Ag2MnP2S6 [C2/c] by r2SCAN+rVV10 -> avg. Bader vol. (Ag) 21.1 Å³, avg. Bader vol. (Mn) 11.9 Å³, avg. Bader vol. (P) 11.3 Å³, avg. Bader vol. (S) 25.0 Å³
Y6MgAl5 [#65] by r2SCAN -> avg. Bader vol. (Y) 18.3 Å³, avg. Bader vol. (Mg) 12.2 Å³, avg. Bader vol. (Al) 32.9 Å³
Ag3OsBr6Cl2 [#12] by r2SCAN+rVV10 -> avg. Bader vol. (Ag) 19.8 Å³, avg. Bader vol. (Os) 15.1 Å³, avg. Bader vol. (Br) 30.8 Å³, avg. Bader vol. (Cl) 27.2 Å³
C10H11NO3S [#2] by r2SCAN+rVV10 -> avg. Bader vol. (C) 9.6 Å³, avg. Bader vol. (H) 6.3 Å³, avg. Bader vol. (O) 17.1 Å³, avg. Bader vol. (N) 15.5 Å³, avg. Bader vol. (S) 5.8 Å³
Na2MnGeSe4 [#82] by r2SCAN+rVV10 -> avg. Bader vol. (Na) 10.8 Å³, avg. Bader vol. (Mn) 15.4 Å³, avg. Bader vol. (Ge) 15.4 Å³, avg. Bader vol. (Se) 39.4 Å³
Ti2Pd2Cu3 [C2/m] by r2SCAN -> avg. Bader vol. (Ti) 9.8 Å³, avg. Bader vol. (Pd) 18.1 Å³, avg. Bader vol. (Cu) 13.5 Å³
Hf4Ni3Ir [#25] by r2SCAN -> avg. Bader vol. (Hf) 14.0 Å³, avg. Bader vol. (Ni) 17.7 Å³, avg. Bader vol. (Ir) 23.4 Å³
Y3Ru2Cu [#123] by r2SCAN -> avg. Bader vol. (Y) 15.1 Å³, avg. Bader vol. (Ru) 25.7 Å³, avg. Bader vol. (Cu) 23.4 Å³
La2Si2I [#74] by r2SCAN+rVV10 -> avg. Bader vol. (La) 25.1 Å³, avg. Bader vol. (Si) 24.9 Å³, avg. Bader vol. (I) 46.6 Å³
C10H16O [#4] by r2SCAN+rVV10 -> avg. Bader vol. (C) 8.1 Å³, avg. Bader vol. (H) 6.6 Å³, avg. Bader vol. (O) 18.7 Å³
Fr2NbF6 [#12] by r2SCAN -> avg. Bader vol. (Fr) 37.9 Å³, avg. Bader vol. (Nb) 10.2 Å³, avg. Bader vol. (F) 16.3 Å³
BaAl2Br8 [#13] by r2SCAN+rVV10 -> avg. Bader vol. (Ba) 27.5 Å³, avg. Bader vol. (Al) 5.3 Å³, avg. Bader vol. (Br) 41.4 Å³
Y3Ir2AuIn3 [#189] by r2SCAN -> avg. Bader vol. (Y) 15.3 Å³, avg. Bader vol. (Ir) 29.3 Å³, avg. Bader vol. (Au) 25.9 Å³, avg. Bader vol. (In) 21.7 Å³
PrO [Fm-3m] by r2SCAN -> avg. Bader vol. (Pr) 19.8 Å³, avg. Bader vol. (O) 13.2 Å³
Mg4Mn5Te3O18 [C2/c] by r2SCAN+U -> avg. Bader vol. (Mg) 5.1 Å³, avg. Bader vol. (Mn) 10.6 Å³, avg. Bader vol. (Te) 8.4 Å³, avg. Bader vol. (O) 14.3 Å³
Y5Mg4Pt2 [#55] by r2SCAN -> avg. Bader vol. (Y) 20.4 Å³, avg. Bader vol. (Mg) 24.0 Å³, avg. Bader vol. (Pt) 39.3 Å³